SrPdAs (#194) by r2SCAN => modulus of rigidity 30.8 GPa, Young modulus 80.8 GPa, Poisson's coefficient ν 0.31, theoretical density 6.28 g/cc, B 67.0 GPa, elastic anisotropy (universal index) 0.38
Ta3O7F (Cmmm) by r2SCAN => modulus of rigidity 128 GPa, Young modulus 330 GPa
KAmW2O8 (C2/m) by r2SCAN => mean atomic volume 14 Å³ per atom
K4TlCl5 (#71) by r²SCAN+rVV10 => formation enthalpy -2.1 eV/atom
Cs2NaGaH6 (#225) by LDA => mean atomic volume 14 Å³ per atom
CsSbAsS4 (#2), (210) slab by r²SCAN+rVV10 => specific surface energy 0.3 J m⁻²
FrCuS3 (#15) by r²SCAN+rVV10 => formation energy relative to the convex hull 43 meV per atom, theoretical density 5.06 g/cc, formation energy with SOC -0.582 eV/atom
molybdenum disulphide (#194) by HSE06 with spin–orbit coupling => intrinsic a-axis conductivity normalised by the relaxation time τ at 900 K 0.00027 ×10¹⁸ per Ω m s